DFT results

Task: estimate the r2SCAN result for La2Ir4GeP3 (No. 115).
Answer: unscreened plasma energy of free electrons 3.54 eV, least unscreened plasma energy over polarisations 2.37 eV, lowest plasmon 18.16 eV, sunlight absorbed by an opaque piece 50 %, daylight through a 10 nm film 32 % and width of hyperbolic range 0.00 eV

Task: estimate the r2SCAN result for the strontium gold zinc silicide Sr2Au4Zn3Si (No. 115).
Answer: unscreened plasma energy of free electrons 4.30 eV, least unscreened plasma energy over polarisations 2.97 eV, lowest plasmon 8.87 eV, plasmonic quality −ε1/ε2 at 633 nm 0.52, sunlight absorbed by an opaque piece 30 % and daylight through a 10 nm film 23 %

Q: What does r2SCAN give for delta-Ni5Ga3?
A: The unscreened plasma energy of free electrons is 4.06 eV, the least unscreened plasma energy over polarisations is 3.67 eV, the lowest plasmon is 17.60 eV, the plasmonic quality −ε1/ε2 at 633 nm is 0.55, the sunlight absorbed by an opaque piece is 38 % and the daylight through a 10 nm film is 30 %.

Task: estimate the r2SCAN result for Ca2Co2RhIr2B4 (No. 69).
Answer: unscreened plasma energy of free electrons 3.13 eV, least unscreened plasma energy over polarisations 2.90 eV, lowest plasmon 17.15 eV, sunlight absorbed by an opaque piece 48 %, daylight through a 10 nm film 29 % and width of hyperbolic range 0.00 eV

Q: What does r2SCAN give for Mg3Ni4Ga intermetallic (No. 139)?
A: The unscreened plasma energy of free electrons is 5.88 eV, the least unscreened plasma energy over polarisations is 5.81 eV, the lowest plasmon is 15.02 eV, the plasmonic quality −ε1/ε2 at 633 nm is 0.53, the sunlight absorbed by an opaque piece is 37 % and the daylight through a 10 nm film is 39 %.

Q: What does r2SCAN+rVV10 give for Pr2Bi intermetallic (No. 139)?
A: The unscreened plasma energy of free electrons is 2.96 eV, the least unscreened plasma energy over polarisations is 1.89 eV, the lowest plasmon is 12.76 eV, the sunlight absorbed by an opaque piece is 52 %, the daylight through a 10 nm film is 31 % and the width of hyperbolic range is 0.00 eV.

Task: estimate the r2SCAN result for the scandium ruthenium iridium boride ScRuIr2B (No. 123).
Answer: unscreened plasma energy of free electrons 4.10 eV, least unscreened plasma energy over polarisations 3.78 eV, lowest plasmon 11.48 eV, sunlight absorbed by an opaque piece 51 %, daylight through a 10 nm film 21 % and width of hyperbolic range 0.00 eV

Q: What does r2SCAN give for Li2AuSb (F-43m)?
A: The unscreened plasma energy of free electrons is 1.58 eV, the lowest plasmon is 13.14 eV, the sunlight absorbed by an opaque piece is 56 %, the daylight through a 10 nm film is 32 % and the mean interband ε2 from 800 to 2500 nm is 20.

Q: What does r2SCAN give for DyZn (Pm-3m)?
A: The unscreened plasma energy of free electrons is 4.29 eV, the lowest plasmon is 12.96 eV, the sunlight absorbed by an opaque piece is 47 %, the daylight through a 10 nm film is 25 % and the mean interband ε2 from 800 to 2500 nm is 18.

Task: estimate the r2SCAN result for Ba2Zn6Ga3 (P-62m).
Answer: unscreened plasma energy of free electrons 3.60 eV, least unscreened plasma energy over polarisations 2.55 eV, lowest plasmon 10.88 eV, plasmonic quality −ε1/ε2 at 633 nm 0.17, sunlight absorbed by an opaque piece 38 % and daylight through a 10 nm film 25 %

Q: What does r2SCAN give for La6CoRhIr2 intermetallic (No. 146)?
A: The unscreened plasma energy of free electrons is 2.41 eV, the least unscreened plasma energy over polarisations is 2.28 eV, the lowest plasmon is 9.81 eV, the sunlight absorbed by an opaque piece is 46 %, the daylight through a 10 nm film is 25 % and the width of hyperbolic range is 0.00 eV.

Task: estimate the r2SCAN result for CaAg2Zn9 intermetallic (No. 166).
Answer: unscreened plasma energy of free electrons 3.86 eV, least unscreened plasma energy over polarisations 3.67 eV, lowest plasmon 11.31 eV, plasmonic quality −ε1/ε2 at 633 nm 0.23, sunlight absorbed by an opaque piece 32 % and daylight through a 10 nm film 15 %

Q: What does r2SCAN give for YPdCu intermetallic (No. 12)?
A: The unscreened plasma energy of free electrons is 4.31 eV, the least unscreened plasma energy over polarisations is 3.92 eV, the lowest plasmon is 9.59 eV, the plasmonic quality −ε1/ε2 at 633 nm is 0.07, the sunlight absorbed by an opaque piece is 41 % and the daylight through a 10 nm film is 29 %.

Task: estimate the r2SCAN result for NbPdPt6 (Fmmm).
Answer: unscreened plasma energy of free electrons 3.98 eV, least unscreened plasma energy over polarisations 3.22 eV, plasmonic quality −ε1/ε2 at 633 nm 0.32, sunlight absorbed by an opaque piece 30 %, daylight through a 10 nm film 14 % and width of hyperbolic range 0.00 eV

Task: estimate the r2SCAN result for Sr2PdCu3Sb4 (P-4m2).
Answer: unscreened plasma energy of free electrons 4.29 eV, least unscreened plasma energy over polarisations 3.09 eV, lowest plasmon 13.42 eV, sunlight absorbed by an opaque piece 43 %, daylight through a 10 nm film 47 % and width of hyperbolic range 0.00 eV

Task: estimate the r2SCAN result for the thulium nickel phosphide TmNi2P2 (No. 139).
Answer: unscreened plasma energy of free electrons 4.28 eV, least unscreened plasma energy over polarisations 4.07 eV, lowest plasmon 19.03 eV, sunlight absorbed by an opaque piece 48 %, daylight through a 10 nm film 34 % and width of hyperbolic range 0.00 eV